| Compound | Symmetry | Functional | Remark | Magnetic moment per atom [Bohr magnetons per atom] |
|---|---|---|---|---|
| Heusler Ni₂VSn | Fm-3m | OFR2 | in its own antiferromagnetic order | 0.00 |